MACE-MPA-0 (machine-learned potential) gives B33 NiTi (Cmcm) a conventional cell volume (8 atoms) of 110.5 Å³.